* double perovskite NaLaMgWO6 (C2/m): r²SCAN bulk modulus (K) 137 GPa